First-principles data

Within r2SCAN, tetragonal Mn5 Sc1 V4 [P4/mmm, #123] is found to have a resistivity times mean free path along worst axis of 40.5 ×10⁻¹⁶ Ω m² and a spin polarisation of current of 71 %. Within rSCAN, LiCdInSe3 [Cm] (remark: doubtful) is found to have a hole mass (harmonic mean over directions) of 0.456 m_e. Within rev-vdW-DF2, trigonal Nb1 Pt1 S6 Sn1 [P3m1, #156] is found to have a density of states within about 0.2 eV of the Fermi level of 0.274 states/eV per atom. monoclinic Br2 Po2 Th1 [C2/m, #12] (at 300 K) was studied in r²SCAN+rVV10, where its lattice thermal conductivity equals 0.98 W/(m K), its isotopically pure lattice thermal conductivity equals 0.98 W/(m K), its lattice thermal conductivity in 100 nm grains equals 0.73 W/(m K), its lattice thermal diffusivity equals 0.86 mm²/s, its isochoric heat capacity equals 1.14 MJ/(m³ K) and its heat capacity weighted anharmonic linewidth percent of frequency equals 2.5. Ca2GaSi3 [Fmmm] was studied in r2SCAN, where its wavelength (dip in reflectance) equals 530 nm and its reflectance (dip in reflectance) equals 23 %. Mg incorporated on the Al sublattice (MgAl) in rhombohedral Al1 F6 Ga1 [R-3, #148] was studied in DD-RSH-CAM (remark: further charges may be stable), where its transition level above valence band (+1/0) equals 3.21 eV, its transition level below conduction band (+1/0) equals 10.44 eV, its transition level above valence band (0/-1) equals 4.76 eV and its transition level below conduction band (0/-1) equals 8.89 eV. Mg2Cd3O5 [Imm2] was studied in PBEsol, where its volume equals 14.3 Å³ per atom. TiTa3Si2 [Fmm2] was studied in HSEsol, where its lowest optical phonon at the zone centre (negative if imaginary) equals 117.9 cm⁻¹.